## HgSb2 (space group P-3m1, No. 164)
HSE06 with spin-orbit coupling results
narrowing of HSE06's band gap by spin-orbit coupling: 0.00 eV